Calculated properties

Within r2SCAN, the (110) surface of Ba2ZnSb2 (Ibam) is found to have a surface energy of 0.45 J/m².
A missing Mg atom (v_Mg) in MgSnN2 (I-42d, No. 122) was studied in r2SCAN with HSE06 band edges, where its unpaired electrons (charge +3) equals 1, its unpaired electrons (charge +2) equals 0.00, its unpaired electrons (charge 0) equals 0.00, its unpaired electrons (charge -1) equals 1 and its unpaired electrons (charge -2) equals 0.00.
Mg on Cu's site in Cu3NbSe2S2 (Cmm2) (site 4c at 0.25 0.25 0.48, in the growth that favours it most) was studied in r2SCAN with HSE06 band edges (remark: further charges may be stable), where its formation energy with Fermi level at valence band top (charge +1) equals 0.54 eV, its formation energy with Fermi level at valence band top (charge 0) equals 2.15 eV and its formation energy with Fermi level at valence band top (charge -1) equals 4.83 eV.
Within r2SCAN, ordered Ba0.2Ca0.8Au (P4/mmm, No. 123) is found to have an interband ε2 (3 eV) of 6.7 and an interband ε2 (5 eV) of 5.7.
Mn2Sn3Pb (Fmm2, No. 42) was studied in MACE-MPA-0 (machine-learned potential), where its volume equals 21.5 Å³ per atom.
InP was studied in perturbation theory (r2SCAN), where its electronic permittivity, as AMSET was given it equals 9.7.
VOF (P212121) (couplings: orders-hse06, transition: Curie, tesla: 5) was studied in HSE06 fit to orders, Monte Carlo, where its Curie temperature by the fit to orders in HSE06 equals 155 K.
Within PBEsol, corundum-type V2O3 (R-3c) (+2.4% uniaxial strain along [0001]) (remark: doubtful) is found to have a lowest optical phonon at the zone centre (negative if imaginary) of 230.8 cm⁻¹.
Within r2SCAN with HSE06 band edges, a N-on-O antisite (N_O) in Hf3O3N2 (Cm, No. 8) (Wyckoff position 2a (0.11, 0, 0.18)) (remark: further charges may be stable) is found to have a zero phonon line (electron capture at charge 0) of 4.02 eV, a relaxation energy (electron capture at charge 0) of 0.85 eV, a mean phonon energy (electron capture at charge 0) of 50 meV, a lower bound on the Huang Rhys factor (electron capture at charge 0) of 16.9, a classical barrier to nonradiative capture (electron capture at charge 0) of 2.96 eV and an emission peak if radiative (electron capture at charge 0) of 3.17 eV.
HfZr2TiCu2 (P4mm, No. 99) was studied in r2SCAN, where its electrons outside the atoms per formula unit equals 0.20.
Within PET-MAD-S 1.6+D3(BJ) (machine-learned potential), Mg2PAt (I-42d, No. 122) is found to have a volume of 30.9 Å³ per atom.
CaNi2As2 (I4/mmm, No. 139) was studied in r2SCAN, where its states at the Fermi level equals 0.46 per eV per atom.